First-principles data

According to PBEsol, hexagonal Ta4Nb3 intermetallic in No. 191 has a unit-cell volume of 126.3 Å³ and a number of atoms in the cell of 7.
At the MACE-MPA-0 (machine-learned potential) level, rhombohedral CrCo intermetallic in No. 166 shows a unit cell volume (hexagonal axes, 6 atoms) of 65.04 Å³ and a volume per atom of 10.84 Å³.
According to HSE06+D3, rhombohedral MgSb2Te4 in No. 166 has a unit-cell volume (hexagonal axes) of 606.7 Å³ and a number of formula units Z of 3.
According to PBEsol, stannite Cu2HgSiTe4 in I-42m has a unit cell volume (16 atoms) of 438.2 Å³.
According to r2SCAN, PbMgSeTe in P63mc has a unit cell volume of 258.8 Å³ and a number of formula units Z of 2.
At the r2SCAN level, Mg2In3GaO8 in R-3m shows a cell volume (hexagonal axes) of 511.6 Å³ and a number of formula units Z of 3.
At the WC level, trigonal CsPtO6I in No. 149 shows a volume of the unit cell (9 atoms) of 160.6 Å³.
At the r2SCAN level, tetragonal Ta2Mo intermetallic in No. 139 shows a unit cell volume (Z = 2) of 102.7 Å³.
At the r2SCAN level, monoclinic In2Al4N3P3 in No. 8 shows a unit cell volume (24 atoms) of 395.3 Å³.
At the r2SCAN level, monoclinic Sc2O3 shows a conventional cell volume (30 atoms) of 335.2 Å³ and a volume per atom of 11.17 Å³.
At the PET-OMat-S+D3(BJ) (machine-learned potential) level, Al2PAs in R3m shows a conventional cell volume (hexagonal axes) of 515.2 Å³ and a number of atoms in the cell of 24.
At the r2SCAN level, tetragonal barium gallium iridium oxide Ba2GaIrO2 in No. 129 shows a cell volume (12 atoms) of 240.8 Å³.
According to r2SCAN, monoclinic gallium rhodium oxide Ga3RhO6 in No. 11 has a volume of the conventional unit cell (Z = 6) of 645.6 Å³ and a volume per atom of 10.76 Å³.
At the MACE-MPA-0+D3(BJ) (machine-learned potential) level, SrTl2O2 in R-3m (remark: doubtful: it relaxed to a cell whose proportions differ from the given one's by over 8%) shows a cell volume (hexagonal axes, Z = 3) of 332.6 Å³.
At the rVV10 level, monoclinic ZrSSe in No. 11 shows a cell volume V of 148.4 Å³ and a number of atoms in the cell of 6.
According to revPBE, tetragonal HfSnN2F2 in No. 115 has a volume of the unit cell (Z = 1) of 75.42 Å³ and a volume per atom of 12.57 Å³.
According to PBE, orthorhombic LuBO3 in No. 62 has a unit cell volume (20 atoms) of 211.6 Å³ and a volume per atom of 10.58 Å³.
According to MACE-MPA-0 (machine-learned potential), orthorhombic barium calcium hafnium oxide BaCa5HfO8 in No. 71 has a unit cell volume of 477.9 Å³, a number of formula units Z of 2 and a volume per atom of 15.93 Å³.
At the r2SCAN+U+rVV10 level, tetragonal niobium vanadium oxide Nb2VO7 in No. 123 shows a unit cell volume (Z = 1) of 125.5 Å³.
According to PBEsol, HfTiW2Si4 in Pmmm has a cell volume of 118.4 Å³ and a number of formula units Z of 1.
At the PBE0 level, LaRhO3 in Pnma shows a unit cell volume of 247.4 Å³ and a number of atoms in the cell of 20.
At the SevenNet-0 (machine-learned potential) level, monoclinic CoAg3Cu4 intermetallic in No. 10 shows a unit cell volume of 114.0 Å³, a number of atoms in the cell of 8 and a volume per atom of 14.25 Å³.
At the PBEsol level, orthorhombic strontium calcium telluride SrCa2Te3 in No. 71 shows a cell volume (12 atoms) of 394.5 Å³.
At the r2SCAN level, CrB-type HfAl in Cmcm shows a unit cell volume (8 atoms) of 150.2 Å³.